Calculated properties

With DFT-r2SCAN, we obtain for KBaAsO4 [Pnma, orthorhombic] a net magnetic moment of 0.00 μB per formula unit. Calculations on BaCrSb2 [I4/mmm, tetragonal] with DFT-PBE yield a net magnetic moment of 0.00 μB/formula unit. Calculations on Pb2CrO5 [C2/m] with r2SCAN0 yield a magnetic moment of 0.00 μB per formula unit. Calculations on monoclinic BiCrO3 with r2SCAN+U yield a total magnetic moment of 0.00 μB per formula unit. Calculations on Zr12In3Sb [Pmmm, orthorhombic] with DFT-r2SCAN yield a magnetic moment of 2.49 μB/formula unit. With DFT-r2SCAN, we obtain for CoPtNi2 [P4mm, tetragonal] (remark: another spin order may be lower) a magnetic moment of 3.67 μB per formula unit. Calculations on RuFe3Zn4 [P4/mmm, tetragonal] with DFT-r2SCAN (remark: another spin order may be lower) yield a magnetic moment per formula unit of 8.57 μB. With rVV10, we obtain for RuPdPtO6 [P312] (remark: another spin order may be lower) a magnetic moment of 2.00 μB per formula unit. With DFT-PBE, we obtain for Li2PdBi [F-43m, cubic] a magnetic moment of 0.00 μB per formula unit. Calculations on MnAu2 [I4/mmm, tetragonal] with DFT (LDA) yield a total magnetization per formula unit of 3.79 μB. Calculations on AcSBr [R-3m, rhombohedral] with r2SCAN+rVV10 yield a net magnetic moment of 0.00 μB per formula unit. Calculations on Mn2ZnCoGe2 [P-6m2] with AM05 (remark: another spin order may be lower) yield a net moment per formula unit of 5.52 μB.